Computed values

## Ra2Yb(BO3)2 (space group No. 12)
r2SCAN results
interband absorption onset energy: 1.21 eV
solar energy absorption of an opaque layer: 89 %
visible light transmission (VLT) through a 10 nm film: 88 %
hyperbolic spectral bandwidth Δ(ħω): 0.00 eV
⟨ε_2^inter⟩ (800–2500 nm): 0.84

## Tl2PdSe2 (space group Pbam)
r2SCAN+rVV10 results
interband absorption onset energy: 0.66 eV
solar energy absorption of an opaque layer: 54 %
visible light transmission (VLT) through a 10 nm film: 34 %
hyperbolic spectral bandwidth Δ(ħω): 0.00 eV
⟨ε_2^inter⟩ (800–2500 nm): 12

## lanthanum yttrium phosphide (LaY2P3) (space group No. 71)
r2SCAN results
interband absorption onset energy: 0.38 eV
solar energy absorption of an opaque layer: 64 %
visible light transmission (VLT) through a 10 nm film: 44 %
hyperbolic spectral bandwidth Δ(ħω): 0.00 eV
⟨ε_2^inter⟩ (800–2500 nm): 8.0